Calculated properties

Li2GeBr4 in Fdd2, no. 43 | r²SCAN+rVV10 shifted to the HSE06 gap | refractive index at 589 nm (along a) 2.27 | refractive index at 589 nm (along b) 2.27 | refractive index at 589 nm (along c) 2.16
HoI2Cl in C2/m, no. 12 | r²SCAN+rVV10 shifted to the HSE06 gap | refractive index at 589 nm (at 46° from c) 1.98 | refractive index at 589 nm (along b) 2.00 | refractive index at 589 nm (at 27° from a) 2.09
CsCeS2 in P63/mmc | r²SCAN+rVV10 shifted to the HSE06 gap | refractive index at 589 nm (across c) 2.11 | refractive index at 589 nm (along c) 2.02
SnAs4Te7 in P-3m1, no. 164 | r²SCAN shifted to the HSE06 gap with spin–orbit coupling | refractive index at 589 nm (across c) 4.00 | refractive index at 589 nm (along c) 4.89
Cs2AgTaS4 in Fddd, no. 70 | r²SCAN+rVV10 shifted to the HSE06 gap | refractive index at 589 nm (along a) 2.25 | refractive index at 589 nm (along b) 2.15 | refractive index at 589 nm (along c) 2.13
BaSr2OsO6(O2) in P2/m | r²SCAN shifted to the HSE06 gap | refractive index at 589 nm (nearly perpendicular to the ab plane) 2.50 | refractive index at 589 nm (along b) 2.45 | refractive index at 589 nm (at 3° from a) 2.97
BaAgP3O9 in P2_12_12_1, no. 19 | r²SCAN shifted to the HSE06 gap | refractive index at 589 nm (along a) 1.65 | refractive index at 589 nm (along b) 1.63 | refractive index at 589 nm (along c) 1.64
Li4DyEr3S8 in R-3m | r²SCAN shifted to the HSE06 gap | refractive index at 589 nm (across c) 2.48 | refractive index at 589 nm (along c) 2.36
BaLaAgS3 in Cmcm | r²SCAN+rVV10 shifted to the HSE06 gap | refractive index at 589 nm (along a) 2.59 | refractive index at 589 nm (along b) 2.51 | refractive index at 589 nm (along c) 2.54
KBaGaF6 in P312, no. 149 | r²SCAN shifted to the HSE06 gap | refractive index at 589 nm (across c) 1.43 | refractive index at 589 nm (along c) 1.42
C2H10Cr2N2O7 in C2/c | r²SCAN+U+rVV10 shifted to the HSE06 gap | refractive index at 589 nm (perpendicular to the bc plane) 1.93 | refractive index at 589 nm (along b) 1.98 | refractive index at 589 nm (along c) 2.03
Rb2Cu2SeS in Amm2 | r²SCAN+rVV10 shifted to the HSE06 gap | refractive index at 589 nm (along a) 2.58 | refractive index at 589 nm (along b) 1.86 | refractive index at 589 nm (along c) 2.14
CsPaH2Br8 in P-1 | r²SCAN+rVV10 shifted to the HSE06 gap | refractive index at 589 nm (at 29° from a) 1.89 | refractive index at 589 nm (at 27° from b) 1.90 | refractive index at 589 nm (at 36° from c) 1.97
KCe(CO3)(PO4) in P2_1, no. 4 | r²SCAN shifted to the HSE06 gap | refractive index at 589 nm (along b) 1.79 | refractive index at 589 nm (at 22° from a) 1.85 | refractive index at 589 nm (at 21° from c) 2.06
PbCuCoF6 in C2/c, no. 15 | r²SCAN+U shifted to the HSE06 gap | refractive index at 589 nm (at 44° from c) 1.61 | refractive index at 589 nm (at 46° from a) 1.64 | refractive index at 589 nm (along b) 1.65
SrGdAgSe2S in Cmcm, no. 63 | r²SCAN+rVV10 shifted to the HSE06 gap | refractive index at 589 nm (along a) 2.81 | refractive index at 589 nm (along b) 2.77 | refractive index at 589 nm (along c) 2.74